When trigonal RbInZrBr6 (P-31c) is calculated with r2SCAN+rVV10, the field gradient Vzz (Br) is 12.0 ×10²¹ V/m², the field gradient's asymmetry (Br) is 0.75, the quadrupole coupling size (Br) is 89.2 MHz and the highest NQR line (Br) is 48.6 MHz.
We ran DFT-LDA on monoclinic Li5TlO4 (P2/m) and found that its mean electron mass is 0.47 electron masses.
When cubic Sc6Al2NO (Fm-3m) is calculated with HSE06 hybrid DFT, the Poisson's ratio (Hill average) is 0.189, the longitudinal speed of sound in a polycrystal is 8.131 km/s, the transverse speed of sound in a polycrystal is 5.036 km/s and the elastic Debye temperature is 645.1 K.
When hexagonal AlSe (P63mc) is calculated with r2SCAN+rVV10, the mean Bader basin volume (Al) is 9.5 Å³ and the mean Bader basin volume (Se) is 37.2 Å³.
When orthorhombic Ta3Ru2Pt (Pmma) is calculated with r2SCAN meta-GGA, the energy of formation is -0.42 eV per atom.
We ran a learned potential on amorphous silicon-arsenic-tellurium-selenium (9 at.% Si, 17 at.% As, 34.8 at.% Te and 39.2 at.% Se) and found that its density is 4.542 g/cm³, its number density is 30.187 atoms/nm³ and its mean coordination is 2.399.
When amorphous silicon-arsenic-tellurium (36 at.% Si, 24 at.% As and 40 at.% Te) is calculated with r2SCAN meta-GGA (remark: a learned potential made the glass), the static dielectric constant is 12.346.
We ran PBEsol+SOC on Sr2CoBiO6 (I4/m) and found that its net moment is 0.13 μB per atom.
When Ba8Sr6Ir (R-3) is calculated with r2SCAN meta-GGA, the states at Fermi level with spin-orbit coupling is 0.87 per eV per atom.
We ran r2SCAN+U on monoclinic Fe3TeO8 (P2) and found that its energy above hull is 71 meV/atom, its density is 5.62 g/cm³ and its formation energy with spin-orbit coupling is -1.407 eV/atom.
We ran r2SCAN meta-GGA on TlSmW2O8 (C2/c) (at 300 K) and found that its lattice thermal conductivity (a) is 1.9 W/(m K), its lattice thermal conductivity (b) is 1.4 W/(m K) and its lattice thermal conductivity (c) is 2.4 W/(m K).
We ran r2SCAN meta-GGA on rhombohedral Ba3Pt7Cu2 (R-3m) and found that its reflectance (450 nm) is 52 %, its reflectance (550 nm) is 56 %, its reflectance (633 nm) is 60 % and its reflectance (650 nm) is 60 %.